First-principles data

SrCoZn6 in No. 123
functional: PET-OMat-S (machine-learned potential)
softest optical mode frequency at q = 0 (negative if unstable): 46.00 cm-1

Pd2CuAg in No. 123
functional: r²SCAN
R at λ = 450 nm: 51 %
R at λ = 550 nm: 58 %
R at λ = 633 nm: 63 %
R at λ = 650 nm: 63 %

ScGeSe3 in Cmc21, holes
functional: HSE06 + SOC
S (900 K, doping 1e+18 cm⁻³): 3 μV K⁻¹
S (900 K, doping 1e+19 cm⁻³): 3 μV K⁻¹
S (900 K, doping 1e+20 cm⁻³): 3 μV K⁻¹
S (900 K, doping 1e+21 cm⁻³): -1 μV K⁻¹

EuZn2P2 in P-3m1
functional: r²SCAN
ratio of absorption cross-section to particle volume for a small sphere suspended in water at wavelengths of 400 to 700 nm: 5.6 μm²/μm³
ratio of absorption cross-section to particle volume for a small sphere suspended in water at wavelengths of 700 to 1350 nm: 2.7 μm²/μm³

HgTi2Se4 in No. 12
functional: r2SCAN+rVV10
calculated band-gap energy: 0.00 eV

AuSiTe in C2/m
functional: HSE06
calculated band-gap energy: 0.00 eV

Mn3RhIr12 in No. 123
functional: r²SCAN
nearest-neighbour bond length d(Mn–Ir): 2.70 Å
nearest-neighbour bond length d(Rh–Ir): 2.70 Å

C18H14BrNO2S in No. 2
functional: r2SCAN+rVV10
energy above the convex hull: 239 meV per atom
atomization energy per atom: 5.12 eV per atom
density ρ: 1.69 g/cm³

V2O5 in C2/m, holes
functional: HSE06 + SOC
S (900 K, doping 1e+18 cm⁻³): 851 μV K⁻¹
S (900 K, doping 1e+19 cm⁻³): 653 μV K⁻¹
S (900 K, doping 1e+20 cm⁻³): 454 μV K⁻¹
S (900 K, doping 1e+21 cm⁻³): 257 μV K⁻¹

ZnSnBi2 in No. 122, +0.75% uniaxial strain along [001]
functional: PET-OMat-S (machine-learned potential)
softest optical mode frequency at q = 0 (negative if unstable): 34.96 cm-1

AgBi2CuO2Se2 in No. 115, electrons as charge carriers
functional: r2SCAN + SOC
remark: The undoped crystal's own electrons and holes change the coefficient by 10 μV/K or more up to 10¹⁸ per cm³ at 600 K and up to 10¹⁹ at 900 K, and the second set's often at heavier doping and lower temperature too. Those values hang on the gap, and on giving electrons and holes the same relaxation time. r2SCAN usually makes a gap too narrow. HSE06 gives these bands a gap of 0.83 eV
S (300 K, doping 1e+18 cm⁻³): -303 μV K⁻¹
S (300 K, doping 1e+19 cm⁻³): -138 μV K⁻¹
S (300 K, doping 1e+20 cm⁻³): -61 μV K⁻¹

Ba2MgAs2 in No. 72
functional: r2SCAN+rVV10
electron effective mass along [001]: 0.21 m_e
me* along b: 0.58 m_e
a-axis electron effective mass: 0.80 m_e

germanium(II) iodide in No. 186
functional: r2SCAN+rVV10
elastic constant C11: 43.7 GPa
elastic constant C12: 12.8 GPa
elastic constant C13: 8.4 GPa
elastic constant C33: 24.1 GPa
elastic constant C44: 6.4 GPa

F as an interstitial at the interface of NiSi2(001) on Si(001), 1.69×10¹⁴ per cm²
functional: HSE06
remark: another sort of site lies lower; an idealized interface; the same calculation in r2SCAN failed its lab check
energy change on moving from the main interface site to an interstitial site in the bulk of silicon: 1.12 eV
energy difference, interfacial interstitial minus principal interface site: 0.00 eV
energy of an interstitial in bulk NiSi2 relative to the main interface site: 2.26 eV

Ni6RuZn in No. 225, (110) surface
functional: r²SCAN
surface formation energy: 2.41 J/m2

In2Al5Sb7 in No. 160, on the lattice of In2Ga5Sb7
functional: GW (G₀W₀@r2SCAN)
calculated minimum direct band gap: 1.397 eV

Ti2CuAl4 in No. 166
functional: r²SCAN
density ρ: 4.114 g/cm³
average nearest-neighbor distance: 2.667 Å
unit-cell parameter a: 4.353 Å
lattice constant c: 19.72 Å
average distance from the Ti site to its 11 nearest neighbors: 2.812 Å

Tb2Pd2Sn in P4/mbm
functional: r²SCAN
V/N: 21.9 A^3/atom

Dy2Al3Si2 in No. 12
functional: r²SCAN
highest phonon energy ħω_max: 51 meV

Mg5Pd6Ga in No. 71
functional: r²SCAN
density of states at the Fermi energy: 0.38 per eV per atom

La3Y2Co2 in No. 12
functional: r²SCAN
elastic constant C46: 0.9 GPa

TiAlC2 in No. 123
functional: PET-OMat-S (machine-learned potential)
Voigt–Reuss–Hill shear modulus: 106.0 GPa
Hill Young's modulus EH: 272.3 GPa
C11: 386.0 GPa
C12: 131.5 GPa
C13: 128.6 GPa
C33: 346.5 GPa

CsSm2Ag3Te5 in No. 63, at 300 K
functional: r2SCAN+rVV10
frequency at 50% cumulative lattice thermal conductivity: 21 cm-1
frequency at 90% cumulative lattice thermal conductivity: 56 cm-1

ZrTiAg in No. 129
functional: r²SCAN
modulus of rigidity (G): 41.6 GPa
tensile modulus: 111 GPa
Poisson coefficient: 0.33
density ρ: 7.13 g/cm³
bulk modulus: 110 GPa
universal elastic anisotropy index: 0.66

ZrTiAs2 in P63mc
functional: r²SCAN
density of states at the Fermi energy: 0.41 per eV per atom

KAuO2 in Pmmm
functional: HSE06
calculated band-gap energy: 2.87 eV

B2 TiCo
functional: r²SCAN
density ρ: 6.65 g/cm³
atomization energy per atom: 5.11 eV per atom
density of states at the Fermi level: 0.578 per eV per atom

BaCaCu2As2 in No. 164
functional: HSE06
calculated minimum direct band gap: 0.76 eV
calculated SOC-corrected band gap: 0.06 eV
calculated lowest direct energy gap with spin–orbit effects: 0.70 eV

Cu3BSe4 in No. 121
functional: r²SCAN
modulus of rigidity (G): 29.2 GPa
tensile modulus: 78.6 GPa
Poisson coefficient: 0.35
density ρ: 5.79 g/cm³
bulk modulus: 84.9 GPa
universal elastic anisotropy index: 0.69

CuP2Se in Pbca, Cl on Se's site, in the growth that favours it most
functional: r2SCAN+rVV10 with HSE06 band edges
remark: further charges may be stable
E_form at the VBM (q = -1): 1.51 eV

Zn2Ga3AlO8 in R-3m, -3% biaxial strain in the (0001) plane
functional: GGA-PBEsol
remark: doubtful: two programs disagree under PBEsol
strain energy per atom: 23.73 meV per atom

Ba4PaIr3O12 in No. 166
functional: r²SCAN
effective mass of electrons: 3.20 m_e